Calculated properties

- cubic CsAu (caesium auride) (Pm-3m, no. 221): r2SCAN+rVV10 unit cell volume (Z = 1) 73.54 Å³, volume per atom 36.77 Å³
- cubic Au4 Cs3 Na1 (Pm-3m, no. 221): PBEsol+D3 unit cell volume (8 atoms) 280.2 Å³
- tetragonal Au4 Mg1 Sr2 Zn3 (P-4m2, no. 115): r2SCAN unit cell volume 218.4 Å³, number of formula units Z 1, volume per atom 21.84 Å³
- monoclinic As2 S1 Te2 (C2/m, no. 12): rev-vdW-DF2 unit-cell volume 534.2 Å³, number of atoms in the cell 20
- tetragonal Ba1 Nb1 O6 Ta1 (P4mm, no. 99): r2SCAN unit cell volume 129.3 Å³, number of formula units Z 1
- CoIr4Ga3 (I4/mmm): r2SCAN conventional cell volume (Z = 2) 217.1 Å³, volume per atom 13.57 Å³
- Cd5O4(OH)2 (P-3m1): r2SCAN+rVV10 unit-cell volume 152.8 Å³, number of formula units Z 1
- rhombohedral As1 B2 Sb1 (R3m, no. 160): rSCAN unit-cell volume (hexagonal axes, Z = 3) 190.0 Å³
- TaPt3 (Pm-3m): r2SCAN cell volume V 62.61 Å³, number of atoms in the cell 4
- cubic Ag1 Mg1 (Pm-3m, no. 221): LDA volume of the conventional unit cell (Z = 1) 33.77 Å³
- Li4Mn2CuAs3 (P63/mmc): r2SCAN unit cell volume 339.0 Å³, number of atoms in the cell 20
- rhombohedral S3 Si2 (R-3m, no. 166): r2SCAN+rVV10+SOC volume of the conventional unit cell (hexagonal axes, 15 atoms) 260.5 Å³
- NaAg3Te4O14 (C2/m): SevenNet-0 (machine-learned potential) cell volume V (44 atoms) 586.5 Å³, volume per atom 13.33 Å³
- orthorhombic Si3 Sr3 Zn2 (Cmcm, no. 63): r2SCAN unit cell volume (Z = 4) 795.5 Å³
- Sc2GaAlS6 (R3): PBEsol volume of the unit cell (hexagonal axes) 575.5 Å³, number of atoms in the cell 30, volume per atom 19.18 Å³
- cubic Ga1 Ni1 Sc2 (Fm-3m, no. 225): r2SCAN conventional cell volume 275.7 Å³, number of atoms in the cell 16
- trigonal Nb1 Se7 Te1 W3 (P3m1, no. 156): GFN1-xTB (tight binding) conventional cell volume 223.3 Å³, number of atoms in the cell 12
- monoclinic Al1 As6 Ga3 In2 (Cm, no. 8): PBEsol unit cell volume (24 atoms) 586.8 Å³
- cubic Am1 Br6 Na1 Rb2 (Fm-3m, no. 225): r2SCAN+rVV10 cell volume (40 atoms) 1427 Å³
- monoclinic Br1 I1 Sn1 (C2/m, no. 12): rVV10 volume of the unit cell (Z = 4) 454.7 Å³
- triclinic Li8 Nb1 O6 (P-1, no. 2): r2SCAN volume of the conventional unit cell 129.6 Å³, number of atoms in the cell 15
- rhombohedral dibismuth triselenide: r2SCAN+rVV10 unit cell volume (hexagonal axes, Z = 3) 437.6 Å³
- orthorhombic ScTaO4 (scandium orthotantalate) (Cmmm, no. 65): r2SCAN volume of the unit cell (Z = 2) 142.5 Å³, volume per atom 11.87 Å³
- rhombohedral I1 Li4 N1 (R-3m, no. 166): LDA conventional cell volume (hexagonal axes, 18 atoms) 266.4 Å³